First-principles data

Ba2Sb (I4/mmm) by rev-vdW-DF2 -> unit cell volume (Z = 4) 528.6 Å³
orthorhombic EuNaSiO4 (Pnma) by r²SCAN -> unit cell volume (Z = 4) 380.0 Å³, volume per atom 13.57 Å³
monoclinic Zn2H4C(CO3)2 (Cm) by r²SCAN -> unit cell volume (Z = 2) 312.3 Å³
orthorhombic AlGaP2 (Pmc2_1) by GGA-PBEsol -> unit cell volume 162.4 Å³, number of formula units Z 2, volume per atom 20.30 Å³
monoclinic PuSrTl2Se4 (P2/m) by r2SCAN+rVV10 -> unit cell volume 242.4 Å³, number of formula units Z 1
2H-SiGe by SevenNet-0 (machine-learned potential) -> unit cell volume 88.26 Å³, number of formula units Z 2
TmHf3O3N3 (I213) by r²SCAN -> unit cell volume 1042 Å³, number of formula units Z 8, volume per atom 13.02 Å³
tetragonal Cu3Ir18Ta19 (P4/mmm) by r²SCAN -> unit cell volume (40 atoms) 622.4 Å³, volume per atom 15.56 Å³
In2Al5N6As (R3m) by r²SCAN -> unit cell volume (hexagonal axes) 555.9 Å³, number of atoms in the cell 42
orthorhombic Co6Sr4SeO16 (Fmm2) by PBE+U -> unit cell volume 1853 Å³, number of formula units Z 4, volume per atom 17.16 Å³
orthorhombic GaTb4SbS9 (Aea2) by GGA-PBEsol -> unit cell volume (120 atoms) 2549 Å³
orthorhombic Sn2RhY3 (Pnma) by r²SCAN -> unit cell volume 627.1 Å³, number of atoms in the cell 24
MoPd2 (Immm) by r2SCAN-L -> unit cell volume 90.51 Å³, number of formula units Z 2
hexagonal KCdCO3H (P-6m2) by SevenNet-l3i5+D3(BJ) (machine-learned potential) -> unit cell volume (Z = 1) 95.52 Å³, volume per atom 13.65 Å³
orthorhombic GaTa3 (Pmmn) by PET-OMAD-S (machine-learned potential) -> unit cell volume 135.8 Å³, number of formula units Z 2
monoclinic Ru2Sm5O12 (C2/m) by r²SCAN -> unit cell volume 530.1 Å³, number of atoms in the cell 38